First-principles data

We ran r2SCAN+rVV10 on CuMg<sub>2</sub>InSe<sub>4</sub> [#8] and found that its V<sub>zz</sub> at the Cu nucleus is 3.60 ×10²¹ V/m², its copper electric field gradient (EFG) asymmetry parameter is 0.45, its magnitude of C<sub>Q</sub>(Cu) is 19.1 MHz, its highest pure quadrupole resonance frequency of copper is 9.89 MHz, its V<sub>zz</sub> at the In nucleus is -6.24 ×10²¹ V/m² and its indium electric field gradient (EFG) asymmetry parameter is 0.00. We ran r2SCAN+U on AgCrF4 [P21/c] and found that its V<sub>zz</sub> at the Ag nucleus is 10.9 ×10²¹ V/m², its silver electric field gradient (EFG) asymmetry parameter is 0.59, its V<sub>zz</sub> at the Cr nucleus is -5.07 ×10²¹ V/m², its chromium electric field gradient (EFG) asymmetry parameter is 0.10, its magnitude of C<sub>Q</sub>(Cr) is 18.4 MHz and its highest pure quadrupole resonance frequency of chromium is 9.20 MHz. When PrBS3 [Pna21] is calculated with r2SCAN meta-GGA, the V<sub>zz</sub> at the B nucleus is 2.51 ×10²¹ V/m², the boron electric field gradient (EFG) asymmetry parameter is 0.09, the magnitude of C<sub>Q</sub>(B) is 2.47 MHz and the highest pure quadrupole resonance frequency of boron is 1.23 MHz. We ran r2SCAN meta-GGA on MnNi<sub>5</sub>Sb [#123] and found that its V<sub>zz</sub> at the Mn nucleus is -0.86 ×10²¹ V/m², its manganese electric field gradient (EFG) asymmetry parameter is 0.00, its magnitude of C<sub>Q</sub>(Mn) is 6.88 MHz, its highest pure quadrupole resonance frequency of manganese is 2.07 MHz, its V<sub>zz</sub> at the Sb nucleus is -9.07 ×10²¹ V/m² and its antimony electric field gradient (EFG) asymmetry parameter is 0.00. We ran r2SCAN meta-GGA on KAg<sub>3</sub>F<sub>4</sub> [#223] and found that its V<sub>zz</sub> at the K nucleus is 0.00 ×10²¹ V/m², its V<sub>zz</sub> at the Ag nucleus is 21.4 ×10²¹ V/m², its silver electric field gradient (EFG) asymmetry parameter is 0.00, its V<sub>zz</sub> at the F nucleus is -5.59 ×10²¹ V/m² and its fluorine electric field gradient (EFG) asymmetry parameter is 0.00. We ran r2SCAN+U on Sr2CoTiO6 [P4/mmm] and found that its V<sub>zz</sub> at the Sr nucleus is -1.03 ×10²¹ V/m², its strontium electric field gradient (EFG) asymmetry parameter is 0.00, its magnitude of C<sub>Q</sub>(Sr) is 7.62 MHz, its highest pure quadrupole resonance frequency of strontium is 1.27 MHz, its V<sub>zz</sub> at the Co nucleus is 14.0 ×10²¹ V/m² and its cobalt electric field gradient (EFG) asymmetry parameter is 0.00. We ran r2SCAN meta-GGA on HfPtSi<sub>2</sub> [#63] and found that its V<sub>zz</sub> at the Hf nucleus is -6.59 ×10²¹ V/m², its magnitude of C<sub>Q</sub>(Hf) is 537 MHz and its highest pure quadrupole resonance frequency of hafnium is 108 MHz. When Nb<sub>3</sub>CSb [#63] is calculated with r2SCAN meta-GGA, the V<sub>zz</sub> at the C nucleus is -0.65 ×10²¹ V/m², the carbon electric field gradient (EFG) asymmetry parameter is 0.11, the V<sub>zz</sub> at the Sb nucleus is -5.17 ×10²¹ V/m², the antimony electric field gradient (EFG) asymmetry parameter is 0.16, the magnitude of C<sub>Q</sub>(Sb) is 67.8 MHz and the highest pure quadrupole resonance frequency of antimony is 20.2 MHz. When YRhAu<sub>2</sub> [#119] is calculated with r2SCAN meta-GGA, the V<sub>zz</sub> at the Y nucleus is -2.64 ×10²¹ V/m², the yttrium electric field gradient (EFG) asymmetry parameter is 0.00, the V<sub>zz</sub> at the Rh nucleus is 7.48 ×10²¹ V/m² and the rhodium electric field gradient (EFG) asymmetry parameter is 0.00. We ran r2SCAN+rVV10 on Ta<sub>5</sub>Se<sub>2</sub> [#139] and found that its V<sub>zz</sub> at the Se nucleus is 6.22 ×10²¹ V/m² and its selenium electric field gradient (EFG) asymmetry parameter is 0.00. When RbRh(SeO4)2 [R-3] is calculated with r2SCAN meta-GGA, the V<sub>zz</sub> at the Se nucleus is -7.14 ×10²¹ V/m² and the selenium electric field gradient (EFG) asymmetry parameter is 0.00. We ran r2SCAN meta-GGA on Gd2O2(CO3) [Cmcm] and found that its V<sub>zz</sub> at the Gd nucleus is -6.70 ×10²¹ V/m², its gadolinium electric field gradient (EFG) asymmetry parameter is 0.45, its magnitude of C<sub>Q</sub>(Gd) is 206 MHz, its highest pure quadrupole resonance frequency of gadolinium is 106 MHz, its V<sub>zz</sub> at the C nucleus is 2.92 ×10²¹ V/m² and its carbon electric field gradient (EFG) asymmetry parameter is 0.19.